Computed values

RhPd2Pt2 (C2/m) was studied in r2SCAN, where its K0 equals 221 GPa.
Within PBEsol+U, tetragonal Fe2Cu2Sr3O5Se2 (I4/mmm) (remark: doubtful: so small a gap may close between the k-points) is found to have a computed electronic band gap of 0.1 eV.
tetragonal Al3RuSc4 (P4/mmm) was studied in r2SCAN, where its 3d-projected electron count per Sc site in the occupied bands equals 1.9, its mean energy of the filled scandium 3d states measured from the Fermi level equals -1.85 eV, its 4d-projected electron count per Ru site in the occupied bands equals 7.4, its mean energy of the filled ruthenium 4d states measured from the Fermi level equals -2.16 eV, its 3p-projected electron count per Al site in the occupied bands equals 2.4 and its mean energy of the filled aluminum 3p states measured from the Fermi level equals -2.50 eV.
trigonal AlGaInN3 (P3m1) was studied in SCAN+rVV10, where its CBM effective mass equals 0.15 m_0.